First-principles data

When L12 ZrAl3 (Pm-3m) is calculated with EAM (force field), the volume of the unit cell (Z = 1) is 73.65 Å³.